Within r2SCAN meta-GGA, monoclinic Ir₂Ni₆Si (C2/m) is found to have a partial DOS of Ni 3d states at EF per eV and Ni atom of 0.91, a partial DOS of Ir 5d states at EF per eV and Ir atom of 0.81 and a partial DOS of Si 3p states at EF per eV and Si atom of 0.13.